Ta5NbRu4 [C2/m]; r²SCAN; bulk modulus K: 251 GPa
BaEu₄Li [P4/mmm, #123]; SevenNet-l3i5 (machine-learned potential); bulk modulus K: 9 GPa
Ca2SF2 [I4/mmm]; PBEsol (remark: doubtful: it relaxed to a cell whose proportions differ from the given one's by over 8%); bulk modulus K: 69 GPa
Ba₂Ga₄SeS₃Te₄ [Pm, #6]; PET-MAD-S 1.6 (machine-learned potential); bulk modulus K: 28 GPa
Y₄AlSe₃ [Pm3̄m, #221]; r²SCAN; bulk modulus K: 73 GPa
InGa₂MoO₆ [C2/c, #15]; r²SCAN+U; bulk modulus K: 171 GPa
C₅H₁₂Cl₂N₄OZn [P1̄, #2]; r²SCAN+rVV10; bulk modulus K: 12 GPa
ZnAl2Se4 [I-42m]; r²SCAN; bulk modulus K: 46 GPa [lab value: ZnAl2Se4 (defect chalcopyrite, I-4): bulk modulus 43.7 GPa (second-order Birch-Murnaghan fit, high-pressure X-ray diffraction)]
BS₂ [P2₁/c, #14]; r²SCAN+rVV10; bulk modulus K: 18 GPa
ordered TaMo₁.₅W₁.₅ [Pmmn, #59], 2 + 2 superlattice; EAM (force field); bulk modulus K: 259 GPa
Zr₃IrCu₂Al₃ [P6̄2m, #189]; r²SCAN; bulk modulus K: 142 GPa
BaNi [R3̄m, #166]; r²SCAN+rVV10; bulk modulus K: 22 GPa